Calculated properties

| crystal | space group | functional | unit-cell volume [Å³] | number of formula units Z |
|---|---|---|---|---|
| orthorhombic BaSrLa2Pt8 | #71 | PET-MAD-S 1.6 (machine-learned potential) | 578.7 | 2 |